Simulation summary

* Nb3Ba2KO10 (P4/mmm, #123): r2SCAN meta-GGA energy offset between the first and second valence bands 0.00 eV
* WNa3O3F3 (R3, #146), under uniaxial strain of +2.4% in the [0001] direction, other dimensions fixed: SOGGA11 calculated minimum direct band gap 5.173 eV
* InAlSr6O2 (Fm-3m, #225): rSCAN V/N 27.9 Å³ per atom
* Nb2F5 (Im-3m, #229): r2SCAN meta-GGA elastic stiffness C11 167 GPa, elastic stiffness C12 28.8 GPa, elastic stiffness C44 22.6 GPa
* BaAg2O2 (I41/amd), Ag on Ba's site: r2SCAN with HSE06 band edges (remark: further charges may be stable) zero-phonon line energy E_ZPL for capture of a hole by the defect with charge -3 2.80 eV, E_rel (h⁺ capture at q = -3) 0.58 eV, average phonon energy for hole capture in charge state -3 29 meV, lower bound on the electron–phonon coupling strength (Huang–Rhys S) for hole capture at defect charge -3 20.4, classical barrier ΔE_b for non-radiative hole capture in the -3 charge state 2.12 eV, photoluminescence peak energy for radiative recombination of a valence-band hole with the defect in charge state -3 2.22 eV
* Ga4Pd2RuY (R-3m, #166): r2SCAN meta-GGA EFG V_zz (Pd) -0.96 ×10²¹ V/m², asymmetry parameter of the electric field gradient at Pd 0.00, magnitude of e²qQ/h at the Pd site 15.3 MHz, highest nuclear quadrupole resonance frequency of palladium 4.59 MHz
* ZrIn3 (I4/mmm), dilute Ge solute: r2SCAN meta-GGA (remark: it replaces In) solution energy referenced to the solute chemical potential at saturation 0.36 eV, change in volume on solute incorporation -6.9 Å³ per solute atom
* GaSc3N2 (P63/mmc, #194): r2SCAN meta-GGA bulk elastic modulus 138 GPa
* In2Ag2Ca2Ba (R-3m, #166): r2SCAN meta-GGA N(E_F) 0.93 per eV per atom
* Ga4SbAs3 (P-43m, #215): HSE06 with spin–orbit coupling undoped conductivity σ divided by scattering time τ at 600 K 0.0034 ×10¹⁸ per Ω m s, undoped conductivity σ divided by scattering time τ at 900 K 0.056 ×10¹⁸ per Ω m s
* Er2SiO4Se (Pbcm, #57): r2SCAN meta-GGA n-type DOS effective mass 3.5 m₀, N_C (300 K) 1.6e+20 per cm³, CB1–CB2 separation 0.00 eV, effective mass of a hole (m*_h) 0.92 m₀, valence band DOS mass 3.9 m₀, N_V (300 K) 1.9e+20 per cm³
* Fe(SO4)2 (R3): HSE06 hybrid DFT largest magnitude of the magnetisation integrated over one Fe-centred atomic sphere 4.13 μB, largest magnitude of the magnetisation integrated over one O-centred atomic sphere 0.26 μB
* CsOsIrP2 (I-4m2): r2SCAN meta-GGA imaginary part of the dielectric constant due to interband transitions at 0.5 eV 2.9, imaginary part of the dielectric constant due to interband transitions at 0.75 eV 1.4, imaginary part of the dielectric constant due to interband transitions at 1 eV 3.2, imaginary part of the dielectric constant due to interband transitions at 1.25 eV 4.4, imaginary part of the dielectric constant due to interband transitions at 1.5 eV 5.0, imaginary part of the dielectric constant due to interband transitions at 2 eV 9.5
* Fe2Co2Ni3 (Cmmm): HSE06 hybrid DFT net magnetic moment μ 1.69 μB per atom
* Ba2PbSrO4 (P4/mmm): HSE03 calculated electronic band gap 2.29 eV
* BeCdS2 (Pna21, #33), missing Be atom (v_{Be}), in the growth limit that most favours this defect: r2SCAN with HSE06 band edges (remark: further charges may be stable) ΔE_f(q = +4) with the Fermi energy at the VBM 1.25 eV, ΔE_f(q = +2) with the Fermi energy at the VBM 0.65 eV, ΔE_f(q = 0) with the Fermi energy at the VBM 2.07 eV, ΔE_f(q = -1) with the Fermi energy at the VBM 3.35 eV, ΔE_f(q = -2) with the Fermi energy at the VBM 4.87 eV
* Tb2SiO4Se (Pbcm), at 300 K: r2SCAN meta-GGA lattice heat conductivity 2.9 W/mK, lattice thermal conductivity κ_pure of isotopically pure material 2.9 W/mK, lattice thermal conductivity at a crystallite size of 100 nm 2.2 W/mK, lattice contribution to the thermal diffusivity 1.3 mm²/s, isochoric volumetric heat capacity 2.21 MJ/(m³ K), heat-capacity-weighted anharmonic linewidth-to-frequency ratio in percent 1.7
* AlIn5As6 (P3m1, #156): TASK calculated electronic band gap 0.99 eV
* La2Ni5C3 (P4/mbm), electrons: r2SCAN with spin–orbit coupling (remark: The undoped crystal's own electrons and holes change the coefficient by 10 μV/K or more up to 10²¹ per cm³ at 300 K, up to 10²¹ at 600 K and up to 10²¹ at 900 K, and the second set's often at heavier doping and lower temperature too. Those values, of which some even have their sign reversed, hang on the overlap, and on giving electrons and holes the same relaxation time. r2SCAN can close a real gap) highest power factor normalised by the relaxation time at 300 K 4.7 ×10¹⁰ W/(m K² s), highest power factor normalised by the relaxation time at 600 K 4.3 ×10¹⁰ W/(m K² s), highest power factor normalised by the relaxation time at 900 K 3.5 ×10¹⁰ W/(m K² s)
* Ag4Ba4Si2Te9 (Pbam, #55): r2SCAN meta-GGA net magnetic moment μ 0.00 μB per atom
* Cd7Se3Te4 (R3m): PBEsol+D3 calculated minimum direct band gap 0.240 eV
* AlKS2 (R-3m, #166): PET-OMAD-S (machine-learned potential) lowest ω_opt(Γ) (< 0 if imaginary) 117.7 cm-1, average lattice thermal conductivity at 300 K 4.782 W/mK, in-plane (⊥ c) lattice thermal conductivity at 300 K 5.457 W/mK, κ_L along the c axis at 300 K 3.432 W/mK, isotropic average of the lattice thermal conductivity tensor at 300 K in the absence of isotopic disorder 4.814 W/mK
* GeSi3 (R3m, #160), -0.8% equibiaxial strain in (0001): DFT-LDA V/N 20.3 Å³ per atom
* ScNi2 (Fd-3m), (331) surface, no spin: r2SCAN meta-GGA surface energy γ 2.08 J m-2